r2SCAN predicts that K₂BaCeF₈ [#119] has a V/N of 17.5 Å³/atom.

r2SCAN predicts that ZnBeS₂ [#160] has a V/N of 17.0 Å³/atom.

r2SCAN+U predicts that K₂AgPuCl₆ [#14] has a V/N of 28.8 Å³/atom.

r2SCAN gives Ti₆RhIr [#65] a V/N of 15.7 Å³/atom.

r2SCAN predicts that Ti₈NiCu₃ [#123] has a V/N of 15.0 Å³/atom.

optB88-vdW predicts that CoNiB₂ [#38] (at 12 GPa) has a V/N of 7.7 Å³/atom.

r2SCAN gives CaAuIn₆ [#123] a V/N of 26.3 Å³/atom.

PBEsol gives InGaAl2N3Sb [Pm] a V/N of 16.8 Å³/atom.